Computed values

orthorhombic CoRh3 (Imm2, no. 44) was studied in r2SCAN, where its reflectance at a wavelength of 450 nm equals 72 %, its reflectance at a wavelength of 550 nm equals 73 %, its reflectance at a wavelength of 633 nm equals 74 % and its reflectance at a wavelength of 650 nm equals 74 %.
Within r2SCAN, orthorhombic La7Co2Sn3 (Cmmm, no. 65) is found to have a reflectance at a wavelength of 450 nm of 50 %, a reflectance at a wavelength of 550 nm of 52 %, a reflectance at a wavelength of 633 nm of 52 % and a reflectance at a wavelength of 650 nm of 52 %.
tetragonal La2Pt4ZnGe3 (P-4m2, no. 115) was studied in r2SCAN, where its reflectance at a wavelength of 450 nm equals 42 %, its reflectance at a wavelength of 550 nm equals 44 %, its reflectance at a wavelength of 633 nm equals 48 % and its reflectance at a wavelength of 650 nm equals 48 %.
cubic Ca2Rh6B (Fm-3m, no. 225) was studied in r2SCAN, where its reflectance at a wavelength of 450 nm equals 64 %, its reflectance at a wavelength of 550 nm equals 63 %, its reflectance at a wavelength of 633 nm equals 71 % and its reflectance at a wavelength of 650 nm equals 73 %.